Computed values

## baddeleyite (ZrO2), complex formed by a substitutional C impurity at the O site and a substitutional Ta impurity at the Zr site
r²SCAN results
metastable (0/-) thermodynamic transition level above the valence band edge: 1.91 eV